cubic CsLiS [P2₁3] was studied in DFT-r2SCAN, where its volume of the conventional unit cell (12 atoms) equals 324.0 Å³.

Within HSE06+D3, cubic rubidium auride [F4̄3m] is found to have a unit cell volume of 448.6 Å³ and a number of formula units Z of 4.

rhombohedral LiSn₂As₂ [R3̄m] was studied in r²SCANh, where its volume of the unit cell (hexagonal axes) equals 357.4 Å³ and its number of formula units Z equals 3.

Within EAM (force field), orthorhombic WMo [Cmme] is found to have a unit cell volume (8 atoms) of 126.2 Å³.

tetragonal PtAuCuIn [I4̄m2] was studied in r²SCAN+SOC, where its volume of the conventional unit cell (Z = 2) equals 127.9 Å³.

hexagonal carborundum [P6₃/mmc] was studied in GFN1-xTB (tight binding), where its volume of the unit cell (4 atoms) equals 38.25 Å³ and its volume per atom equals 9.564 Å³.

Within DFT-r2SCAN, hexagonal GaRe₃N₆ [P6₃22] is found to have a cell volume V (20 atoms) of 216.2 Å³ and a volume per atom of 10.81 Å³.

hexagonal ZrNi₆Ge₆ [P6/mmm] was studied in MACE-MPA-0 (machine-learned potential), where its unit cell volume (13 atoms) equals 178.8 Å³.